Simulation summary

r2SCAN+rVV10 gives a (101)-oriented surface of chalcopyrite zinc silicon arsenide a surface energy of 0.99 J/m2.

GGA-PBEsol predicts that the (111) surface of YbNiC2 (space group Amm2) has a surface energy of 1.52 J/m2.

r2SCAN meta-GGA gives a (221)-oriented surface of Ba<sub>3</sub>ZrF<sub>10</sub> (space group Cmcm, #63) a surface energy of 0.43 J/m2.

r2SCAN meta-GGA gives a (100)-oriented surface of Mg<sub>2</sub>Ti<sub>3</sub>O<sub>8</sub> (space group C2/m, #12) (Mg termination above 4 O) a surface energy of 0.87 J/m2.

MEAM (force field) gives a (10-10)-oriented surface of CoPt<sub>5</sub> (space group P-62m, #189) (t<sub>film</sub> = 16.4 Å) a surface energy of 2.32 J/m2.

r2SCAN meta-GGA gives a (100)-oriented surface of LiBa<sub>2</sub>ReN<sub>4</sub> (space group P2<sub>1</sub>/m, #11) (2 N termination above Ba) a surface energy of 0.87 J/m2.

r2SCAN+rVV10 predicts that a (2-1-12)-oriented surface of Cs<sub>6</sub>HgO<sub>2</sub> (space group P-31m, #162) has a surface energy of 0.20 J/m2.

r2SCAN+rVV10 predicts that the (010) surface of HgAu2O(CO3) (space group P1) has a surface energy of 0.52 J/m2.

r2SCAN meta-GGA gives the (11-20) surface of La2NiCuGe2 (space group P-6m2) (8.3 Å film) a surface energy of 1.34 J/m2.

r2SCAN meta-GGA predicts that a (011)-oriented surface of Ba<sub>24</sub>Sr<sub>11</sub>ZrO<sub>36</sub> (space group Pmmm, #47) has a surface energy of 0.38 J/m2.

r2SCAN meta-GGA gives a (10-17)-oriented surface of Sr<sub>2</sub>AuO<sub>2</sub>Cl (space group R-3m, #166) a surface energy of 0.59 J/m2.

GGA-PBEsol gives a (110)-oriented surface of PtPd<sub>5</sub>Ag<sub>4</sub> (space group P4/mmm, #123) (t<sub>film</sub> = 3.9 Å) a surface energy of 1.66 J/m2.

r2SCAN meta-GGA predicts that a (20-21)-oriented surface of Co<sub>3</sub>Ni (space group P6<sub>3</sub>/mmc, #194) has a surface energy of 2.57 J/m2.

r2SCAN meta-GGA gives the (010) surface of RhBiSb (space group P21/c) a surface energy of 0.90 J/m2.

r2SCAN meta-GGA gives a (10-17)-oriented surface of SrNiAl<sub>4</sub>Si<sub>2</sub> (space group R-3m, #166) (non-spin-polarized) a surface energy of 1.10 J/m2.

HSE06 hybrid DFT gives a (010)-oriented surface of RbBeCl<sub>3</sub> (space group Cmc2<sub>1</sub>, #36) (t<sub>film</sub> = 6.9 Å) a surface energy of 0.10 J/m2.